With HSE06, we obtain for triclinic Sc(C2H3O3N2)(OH)F (P-1, No. 2) a unit cell volume (Z = 2) of 417.2 Å³.